Computed values

1. PdPtAg<sub>4</sub> [Pmmm]: DFT (r2SCAN) Re ε<sub>r</sub> at 633 nm wavelength -7.3, ε″(633 nm) 16
2. HfTi2Ge [Cmcm]: DFT (r2SCAN) (remark: metallic, and in good metals electrons carry most of the heat) K/G 1.78, longitudinal elastic wave velocity (v<sub>l</sub>) 5.29 km/s, transverse sound velocity 3.00 km/s, Debye-averaged speed of sound 3.34 km/s, characteristic Debye temperature Θ 381 K, minimum lattice thermal conductivity 0.93 W/mK
3. Mg4Cd2TeSe5 [P1], -2% uniaxial strain along [001]: DFT (r2SCAN) static dielectric constant ε<sub>0</sub> 8
4. ZnGaAlSe4 [I-4], electrons: HSE06 with spin–orbit coupling thermopower at 600 K for a doping level of 1e+18 cm⁻³ -374 μV/K, thermopower at 600 K for a doping level of 1e+19 cm⁻³ -188 μV/K, thermopower at 600 K for a doping level of 1e+20 cm⁻³ -71 μV/K
5. W<sub>2</sub>S<sub>3</sub>Te [C2/m], two-dimensional (2D) nanosheet, 4 layers: r2SCAN+D3(BJ) energy of cleavage 0.5 J/m²
6. amorphous SiBC:H (55 at.% Si, 29 at.% B, 5 at.% C and 11 at.% H, 2.268 g/cm3): r2SCAN+rVV10 (remark: a learned potential made the glass) specific heat capacity in the harmonic approximation at 100 K 0.284 J/g·K, specific heat capacity in the harmonic approximation at 150 K 0.470 J/g·K, specific heat capacity in the harmonic approximation at 200 K 0.624 J/g·K, specific heat capacity in the harmonic approximation at 250 K 0.747 J/g·K, specific heat capacity in the harmonic approximation at 300 K 0.842 J/g·K, specific heat capacity in the harmonic approximation at 400 K 0.973 J/g·K
7. Hf<sub>5</sub>Te<sub>4</sub> [I4/m], at 300 K: DFT (r2SCAN) (remark: metallic, and in good metals electrons carry most of the heat; the lattice part leaves out scattering by electrons, so may be too high) electronic thermal conductivity at 300 K from the Wiedemann–Franz law (PBEsol) 12 W/mK, κ<sub>ph</sub> 3.5 W/mK, isotopically pure lattice thermal conductivity 3.6 W/mK, κ<sub>ph</sub> with boundary scattering for 100 nm grains 2.4 W/mK, thermal diffusivity of the lattice 2.1 mm²/s, isochoric volumetric heat capacity 1.66 MJ/(m³ K), anharmonic phonon line width in % of frequency (heat-capacity-weighted average) 0.84
8. LaPtCuGa5 [Imm2]: DFT (r2SCAN) imaginary part of the interband dielectric function at 3 eV 15, imaginary part of the interband dielectric function at 5 eV 7.7